Q: What does MACE-MPA-0 (machine-learned potential) give for tetragonal Zr2LaN3 (space group I4/mmm)?
A: The lowest optical phonon frequency at Γ (imaginary shown as negative) is -126.6 cm-1.